Simulation summary

[HSE06 with spin–orbit coupling] Na2GeO3 in Cmc21, holes: thermopower at 600 K for a doping level of 1e+18 cm⁻³ = 824 μV/K, thermopower at 600 K for a doping level of 1e+19 cm⁻³ = 625 μV/K, thermopower at 600 K for a doping level of 1e+20 cm⁻³ = 427 μV/K, thermopower at 600 K for a doping level of 1e+21 cm⁻³ = 229 μV/K
[HSE06 with spin–orbit coupling] potassium chlorate(VII) in Pnma, mobile electrons: thermopower at 600 K for a doping level of 1e+18 cm⁻³ = -510 μV/K, thermopower at 600 K for a doping level of 1e+19 cm⁻³ = -314 μV/K, thermopower at 600 K for a doping level of 1e+20 cm⁻³ = -136 μV/K
[HSE06 with spin–orbit coupling] In₂GeTe₄ in I4̄2m, mobile electrons: thermopower at 600 K for a doping level of 1e+18 cm⁻³ = -146 μV/K, thermopower at 600 K for a doping level of 1e+19 cm⁻³ = -266 μV/K, thermopower at 600 K for a doping level of 1e+20 cm⁻³ = -138 μV/K, thermopower at 600 K for a doping level of 1e+21 cm⁻³ = -44 μV/K
[HSE06 with spin–orbit coupling] Mg₂ZrO₄ in C2/m, hole-type charge carriers: thermopower at 600 K for a doping level of 1e+18 cm⁻³ = 721 μV/K, thermopower at 600 K for a doping level of 1e+19 cm⁻³ = 524 μV/K, thermopower at 600 K for a doping level of 1e+20 cm⁻³ = 333 μV/K, thermopower at 600 K for a doping level of 1e+21 cm⁻³ = 185 μV/K
[r²SCAN with spin–orbit coupling] B6P in R-3m, holes: thermopower at 600 K for a doping level of 1e+18 cm⁻³ = 731 μV/K, thermopower at 600 K for a doping level of 1e+19 cm⁻³ = 533 μV/K, thermopower at 600 K for a doping level of 1e+20 cm⁻³ = 336 μV/K, thermopower at 600 K for a doping level of 1e+21 cm⁻³ = 147 μV/K
[r²SCAN with spin–orbit coupling] CuAlTeSe in Cc, mobile electrons: thermopower at 600 K for a doping level of 1e+18 cm⁻³ = -345 μV/K, thermopower at 600 K for a doping level of 1e+19 cm⁻³ = -168 μV/K, thermopower at 600 K for a doping level of 1e+20 cm⁻³ = -113 μV/K
[r²SCAN with spin–orbit coupling] SiAs₂Te₄ in R3̄m, hole-type charge carriers (remark: The undoped crystal's own electrons and holes change the coefficient by 10 μV/K or more up to 10²⁰ per cm³ at 300 K, up to 10²⁰ at 600 K and up to 10²¹ at 900 K, and the second set's often at heavier doping and lower temperature too. Those values, of which some even have their sign reversed, hang on the overlap, and on giving electrons and holes the same relaxation time. r2SCAN can close a real gap. HSE06 gives these bands a gap of 0.02 eV): thermopower at 600 K for a doping level of 1e+18 cm⁻³ = -3 μV/K, thermopower at 600 K for a doping level of 1e+20 cm⁻³ = 69 μV/K, thermopower at 600 K for a doping level of 1e+21 cm⁻³ = 64 μV/K
[HSE06 with spin–orbit coupling] Ba₂ZnBiP in P2₁/m, mobile electrons: thermopower at 600 K for a doping level of 1e+18 cm⁻³ = -619 μV/K, thermopower at 600 K for a doping level of 1e+19 cm⁻³ = -462 μV/K, thermopower at 600 K for a doping level of 1e+20 cm⁻³ = -268 μV/K, thermopower at 600 K for a doping level of 1e+21 cm⁻³ = -94 μV/K
[r²SCAN with spin–orbit coupling] Sr₂Sn₃O₈ in C2/m, hole-type charge carriers (remark: The holes are so heavy that they may hop rather than move in bands, which the calculation assumes): thermopower at 600 K for a doping level of 1e+18 cm⁻³ = 815 μV/K, thermopower at 600 K for a doping level of 1e+19 cm⁻³ = 617 μV/K, thermopower at 600 K for a doping level of 1e+20 cm⁻³ = 419 μV/K, thermopower at 600 K for a doping level of 1e+21 cm⁻³ = 222 μV/K
[r²SCAN with spin–orbit coupling] Cu₂CdSiSe₄ in I4̄2m, mobile electrons (remark: The undoped crystal's own electrons and holes change the coefficient by 10 μV/K or more up to 10¹⁸ per cm³ at 900 K, and the second set's often at heavier doping and lower temperature too. Those values hang on the gap, and on giving electrons and holes the same relaxation time. r2SCAN usually makes a gap too narrow. HSE06 gives these bands a gap of 1.45 eV): thermopower at 600 K for a doping level of 1e+18 cm⁻³ = -312 μV/K, thermopower at 600 K for a doping level of 1e+19 cm⁻³ = -140 μV/K, thermopower at 600 K for a doping level of 1e+20 cm⁻³ = -52 μV/K
[r²SCAN with spin–orbit coupling] InTa(PO4)2 in C2/m, holes: thermopower at 600 K for a doping level of 1e+18 cm⁻³ = 788 μV/K, thermopower at 600 K for a doping level of 1e+19 cm⁻³ = 590 μV/K, thermopower at 600 K for a doping level of 1e+20 cm⁻³ = 391 μV/K, thermopower at 600 K for a doping level of 1e+21 cm⁻³ = 192 μV/K
[HSE06 with spin–orbit coupling] AgPN₂ in I4̄2d, hole-type charge carriers: thermopower at 600 K for a doping level of 1e+18 cm⁻³ = 750 μV/K, thermopower at 600 K for a doping level of 1e+19 cm⁻³ = 552 μV/K, thermopower at 600 K for a doping level of 1e+20 cm⁻³ = 358 μV/K, thermopower at 600 K for a doping level of 1e+21 cm⁻³ = 190 μV/K
[HSE06 with spin–orbit coupling] InSeS in P21/c, holes: thermopower at 600 K for a doping level of 1e+18 cm⁻³ = 669 μV/K, thermopower at 600 K for a doping level of 1e+19 cm⁻³ = 471 μV/K, thermopower at 600 K for a doping level of 1e+20 cm⁻³ = 277 μV/K, thermopower at 600 K for a doping level of 1e+21 cm⁻³ = 120 μV/K
[r²SCAN with spin–orbit coupling] Bi₄V₂O₁₁ in Cm, mobile electrons: thermopower at 600 K for a doping level of 1e+18 cm⁻³ = -627 μV/K, thermopower at 600 K for a doping level of 1e+19 cm⁻³ = -430 μV/K, thermopower at 600 K for a doping level of 1e+20 cm⁻³ = -244 μV/K, thermopower at 600 K for a doping level of 1e+21 cm⁻³ = -114 μV/K
[r²SCAN with spin–orbit coupling] KYS₂ in R3̄m, hole-type charge carriers: thermopower at 600 K for a doping level of 1e+18 cm⁻³ = 651 μV/K, thermopower at 600 K for a doping level of 1e+19 cm⁻³ = 454 μV/K, thermopower at 600 K for a doping level of 1e+20 cm⁻³ = 265 μV/K, thermopower at 600 K for a doping level of 1e+21 cm⁻³ = 113 μV/K
[HSE06 with spin–orbit coupling] strontium hexafluorogermanate in Fm3̄m, hole-type charge carriers (remark: The holes are so heavy that they may hop rather than move in bands, which the calculation assumes): thermopower at 600 K for a doping level of 1e+18 cm⁻³ = 900 μV/K, thermopower at 600 K for a doping level of 1e+19 cm⁻³ = 701 μV/K, thermopower at 600 K for a doping level of 1e+20 cm⁻³ = 503 μV/K, thermopower at 600 K for a doping level of 1e+21 cm⁻³ = 304 μV/K
[HSE06 with spin–orbit coupling] AgCuHgSnTe₄ in I4̄, mobile electrons: thermopower at 600 K for a doping level of 1e+18 cm⁻³ = -148 μV/K, thermopower at 600 K for a doping level of 1e+19 cm⁻³ = -186 μV/K, thermopower at 600 K for a doping level of 1e+20 cm⁻³ = -85 μV/K
[r²SCAN with spin–orbit coupling] SrNb₂O₃(PO₄)₂ in R3̄m, hole-type charge carriers: thermopower at 600 K for a doping level of 1e+18 cm⁻³ = 793 μV/K, thermopower at 600 K for a doping level of 1e+19 cm⁻³ = 594 μV/K, thermopower at 600 K for a doping level of 1e+20 cm⁻³ = 396 μV/K, thermopower at 600 K for a doping level of 1e+21 cm⁻³ = 194 μV/K
[HSE06 with spin–orbit coupling] YBiO₃ in C2/m, hole-type charge carriers: thermopower at 600 K for a doping level of 1e+18 cm⁻³ = 718 μV/K, thermopower at 600 K for a doping level of 1e+19 cm⁻³ = 520 μV/K, thermopower at 600 K for a doping level of 1e+20 cm⁻³ = 322 μV/K, thermopower at 600 K for a doping level of 1e+21 cm⁻³ = 129 μV/K
[r²SCAN with spin–orbit coupling] Rb₃PtH₅ in P4/mbm, hole-type charge carriers: thermopower at 600 K for a doping level of 1e+18 cm⁻³ = 603 μV/K, thermopower at 600 K for a doping level of 1e+19 cm⁻³ = 405 μV/K, thermopower at 600 K for a doping level of 1e+20 cm⁻³ = 214 μV/K, thermopower at 600 K for a doping level of 1e+21 cm⁻³ = 62 μV/K
[r²SCAN with spin–orbit coupling] strontium tetraphosphate in P1̄, hole-type charge carriers (remark: The holes are so heavy that they may hop rather than move in bands, which the calculation assumes): thermopower at 600 K for a doping level of 1e+18 cm⁻³ = 748 μV/K, thermopower at 600 K for a doping level of 1e+19 cm⁻³ = 549 μV/K, thermopower at 600 K for a doping level of 1e+20 cm⁻³ = 350 μV/K, thermopower at 600 K for a doping level of 1e+21 cm⁻³ = 146 μV/K
[r²SCAN with spin–orbit coupling] Mg(ClO₃)₂·2H₂O in P2₁/c, mobile electrons: thermopower at 600 K for a doping level of 1e+18 cm⁻³ = -770 μV/K, thermopower at 600 K for a doping level of 1e+19 cm⁻³ = -572 μV/K, thermopower at 600 K for a doping level of 1e+20 cm⁻³ = -375 μV/K, thermopower at 600 K for a doping level of 1e+21 cm⁻³ = -189 μV/K
[HSE06 with spin–orbit coupling] potassium fluoride in Fm3̄m, hole-type charge carriers (remark: The holes are so heavy that they may hop rather than move in bands, which the calculation assumes): thermopower at 600 K for a doping level of 1e+18 cm⁻³ = 971 μV/K, thermopower at 600 K for a doping level of 1e+19 cm⁻³ = 773 μV/K, thermopower at 600 K for a doping level of 1e+20 cm⁻³ = 574 μV/K, thermopower at 600 K for a doping level of 1e+21 cm⁻³ = 377 μV/K
[r²SCAN with spin–orbit coupling] potassium fluorogermanate in P3̄m1, mobile electrons: thermopower at 600 K for a doping level of 1e+18 cm⁻³ = -530 μV/K, thermopower at 600 K for a doping level of 1e+19 cm⁻³ = -333 μV/K, thermopower at 600 K for a doping level of 1e+20 cm⁻³ = -152 μV/K, thermopower at 600 K for a doping level of 1e+21 cm⁻³ = -41 μV/K